Simulation summary

YBiTeO6 [P-31c], hole transport; r2SCAN + SOC; maximum S²σ/τ at 600 K for abs(S) ≥ 100 μV/K 10 ×10¹⁰ W/(m K² s)
AgCuHgSiSe4 [I-4], hole transport; HSE06 + SOC; maximum power factor divided by relaxation time at 300 K 18 ×10¹⁰ W/(m K² s); maximum power factor divided by relaxation time at 600 K 53 ×10¹⁰ W/(m K² s); maximum power factor divided by relaxation time at 900 K 79 ×10¹⁰ W/(m K² s)
double perovskite Sr2NdTaO6, conduction-band electrons; r2SCAN + SOC; maximum S²σ/τ at 300 K for abs(S) ≥ 100 μV/K 12 ×10¹⁰ W/(m K² s)
bismuth metaphosphate [C2221], hole transport; r2SCAN + SOC (remark: The holes are so heavy that they may hop rather than move in bands, which the calculation assumes); maximum power factor divided by relaxation time at 300 K 14 ×10¹⁰ W/(m K² s); maximum power factor divided by relaxation time at 600 K 12 ×10¹⁰ W/(m K² s); maximum power factor divided by relaxation time at 900 K 11 ×10¹⁰ W/(m K² s)